Crystal	Space group	Case	Theory	Remark	Result
rhombohedral BiInTe2	R3m, rhombohedral	-	r2SCAN+rVV10	-	rms vibrational amplitude of bismuth in the c direction at 298 K 0.122 Å; root mean square atomic displacement (Bi, ⊥ c, 298 K) 0.116 Å; rms vibrational amplitude of indium in the c direction at 298 K 0.162 Å; root mean square atomic displacement (In, ⊥ c, 298 K) 0.158 Å; rms vibrational amplitude of tellurium in the c direction at 298 K 0.115 Å; root mean square atomic displacement (Te, ⊥ c, 298 K) 0.111 Å
orthorhombic Ba4GeSb	Pnma, orthorhombic	-	r2SCAN meta-GGA	-	principal component of the electric field gradient at the antimony site -3.76 ×10²¹ V/m²; (V_xx − V_yy)/V_zz at the Sb site 0.83; absolute value of the nuclear quadrupole coupling constant of antimony 49.4 MHz; position of the highest-frequency peak in the antimony NQR spectrum 13.4 MHz
orthorhombic Ti3MoPd2	Cmmm, orthorhombic	-	r2SCAN meta-GGA	-	stiffness coefficient c11 252 GPa; stiffness coefficient c12 147 GPa; stiffness coefficient c13 130 GPa; stiffness coefficient c22 257 GPa; stiffness coefficient c23 128 GPa; stiffness coefficient c33 260 GPa
Bi2MnPd3O8	P-1	-	r2SCAN+U	-	Fermi-level density of states 0.26 per eV per atom
monoclinic BaLuFe4O7	P21, monoclinic	-	r2SCAN+U	-	N_v at 300 K 1.4e+21 cm^-3; separation of the two highest valence bands in the VBM spin channel 0.00 eV; magnitude of the VBM offset between spin channels 0.09 eV
monoclinic Ag3IrCl6F2	C2/m, monoclinic	-	r2SCAN meta-GGA	-	cell volume per atom 21 Å³/atom
tetragonal ordered In0.8Ga0.2Sb	I-4, tetragonal	-	GGA-PBEsol	without LO-TO splitting	top zone-centre optical mode 200 cm⁻¹
hexagonal tantalum digermanide	P6222, hexagonal	-	PBEsol + SOC	-	plasma frequency 3.7 eV; root mean square electron velocity on the Fermi surface 0.45 ×10⁶ m/s; D(E_F) including both spins 0.41 per eV per atom; electron–phonon mass-enhancement parameter λ 0.51; transport e-ph coupling strength (λ_tr) 0.49; phonon energy ħω where cumulative λ_tr(ω) reaches λ_tr/2 16 meV
cubic MoGe	Pm-3m, cubic	with the lattice vectors of MoSi	GGA-PBEsol	without LO-TO splitting	top zone-centre optical mode 240 cm⁻¹
a-Hf29.1La5.1O65.8	-	-	r2SCAN+rVV10	a learned potential made the glass	site-averaged Hf Born charge 4.93 e; site-averaged La Born charge 4.29 e; site-averaged O Born charge -2.52 e
orthorhombic YPd2Ga5	Immm, orthorhombic	-	r2SCAN meta-GGA	-	plasma energy ħω_p 5.18 eV; r.m.s. Fermi speed 7.94 ×10⁵ m/s; electrical resistivity times electron MFP 15.3 ×10⁻¹⁶ Ω m²; smallest principal plasma frequency 4.90 eV; maximum Drude plasma frequency 5.41 eV; product of resistivity and electron mean free path along the most favourable axis 14.1 ×10⁻¹⁶ Ω m²
orthorhombic ordered Na0.5Li0.5YCl4	Cmmm, orthorhombic	-	r2SCAN+rVV10	-	principal component of the electric field gradient at the sodium site 0.51 ×10²¹ V/m²; (V_xx − V_yy)/V_zz at the Na site 0.95; absolute value of the nuclear quadrupole coupling constant of sodium 1.29 MHz; position of the highest-frequency peak in the sodium NQR spectrum 0.736 MHz; principal component of the electric field gradient at the lithium site 0.09 ×10²¹ V/m²; (V_xx − V_yy)/V_zz at the Li site 0.17
CmHSe	P-6m2	-	HSE06 hybrid DFT	-	calculated minimum direct band gap 2.84 eV; calculated electronic band gap E_g with SOC included 2.05 eV
orthorhombic Cu2GeSeS2	Imm2, orthorhombic	-	HSE06 hybrid DFT	-	calculated minimum direct band gap 0.68 eV; calculated electronic band gap E_g with SOC included 0.68 eV
AlGaO3	C2/c	-	SOGGA	-	harmonic mean of the directional hole effective masses 1.986 m_e
monoclinic CuMg4O5	C2/m, monoclinic	T = 600 K	r2SCAN meta-GGA	-	frequency below which phonons contribute 50% of κ_L in 100 nm grains 159 cm⁻¹; frequency below which phonons contribute 90% of κ_L in 100 nm grains 421 cm⁻¹